At the r²SCAN level, Ta6O13 (space group C2/m) shows a states at Fermi level with spin-orbit coupling of 0.29 per eV per atom and a cohesive energy with spin-orbit coupling of 7.18 eV/atom.
According to r²SCAN+rVV10, Cu1 Ga1 Hg2 Se4 (space group I4̄) has a states at Fermi level with spin-orbit coupling of 0.00 per eV per atom.
According to r²SCAN, Ag2 Ba2 La1 O8 Ta1 (space group P4/mmm) has a states at Fermi level with spin-orbit coupling of 0.11 per eV per atom.
At the r²SCAN level, Mo8 Ta1 W3 (space group Cmmm) shows a states at Fermi level with spin-orbit coupling of 0.45 per eV per atom.
At the r²SCAN level, Al4 Au1 Ge2 La1 (space group R3̄m) shows a states at Fermi level with spin-orbit coupling of 0.21 per eV per atom.
According to r²SCAN, Au2 Co1 La5 (space group Pbam) has a states at Fermi level with spin-orbit coupling of 1.05 per eV per atom.
At the r²SCAN level, Au4 Sb1 Sn2 (space group P2₁/m) shows a states at Fermi level with spin-orbit coupling of 0.43 per eV per atom.
At the r²SCAN level, Mo1 Ta3 (space group Pmma) shows a states at Fermi level with spin-orbit coupling of 0.88 per eV per atom.
At the r²SCAN level, Fe3 Pt1 (space group Immm) shows a states at Fermi level with spin-orbit coupling of 0.61 per eV per atom and a cohesive energy with spin-orbit coupling of 4.91 eV/atom.
At the r²SCAN level, Al1 Au1 Cu1 (space group C2/m) shows a states at Fermi level with spin-orbit coupling of 0.27 per eV per atom.
According to r²SCAN, Ni2Pt4Cu3 (space group C2/m) has a states at Fermi level with spin-orbit coupling of 0.65 per eV per atom and a cohesive energy with spin-orbit coupling of 4.72 eV/atom.
According to r²SCAN, Co1 Ir12 Mn3 (space group P4/mmm) has a states at Fermi level with spin-orbit coupling of 0.84 per eV per atom and a cohesive energy with spin-orbit coupling of 5.86 eV/atom.
According to r²SCAN, Cs1 Pb1 Tl2 (space group P2₁/m) has a states at Fermi level with spin-orbit coupling of 0.43 per eV per atom.
At the r²SCAN level, La2 Sn1 Zn2 (space group Cmmm) shows a states at Fermi level with spin-orbit coupling of 0.71 per eV per atom.
According to r²SCAN, UMoC2 (space group Pnma) has a states at Fermi level with spin-orbit coupling of 0.76 per eV per atom.
At the r²SCAN level, Ba1 Ca2 Mg1 Pt1 (space group P4/mmm) shows a states at Fermi level with spin-orbit coupling of 0.49 per eV per atom.
According to r²SCAN, Co1 Pt1 Rh6 (space group C2/m) has a states at Fermi level with spin-orbit coupling of 1.22 per eV per atom and a cohesive energy with spin-orbit coupling of 5.16 eV/atom.
According to r²SCAN, Ir1 Ni1 (space group C2/m) has a states at Fermi level with spin-orbit coupling of 1.07 per eV per atom and a cohesive energy with spin-orbit coupling of 5.48 eV/atom.
At the r²SCAN level, Sr2Pd4InSb3 (space group P-4m2) shows a states at Fermi level with spin-orbit coupling of 0.52 per eV per atom.
At the r²SCAN level, Sc2HfZr (space group R3m) shows a states at Fermi level with spin-orbit coupling of 1.16 per eV per atom and a cohesive energy with spin-orbit coupling of 4.85 eV/atom.
According to r²SCAN, Au3 Sr3 Zn2 (space group Cmcm) has a states at Fermi level with spin-orbit coupling of 0.51 per eV per atom.
At the r²SCAN level, As1 Rh1 Th1 (space group P6₃mc) shows a states at Fermi level with spin-orbit coupling of 0.17 per eV per atom.
At the r²SCAN level, B1 Hf2 Ir6 (space group Fm3̄m) shows a states at Fermi level with spin-orbit coupling of 0.33 per eV per atom and a cohesive energy with spin-orbit coupling of 7.18 eV/atom.
At the r²SCAN level, Ru6 Sb1 Ti5 (space group Immm) shows a states at Fermi level with spin-orbit coupling of 0.24 per eV per atom.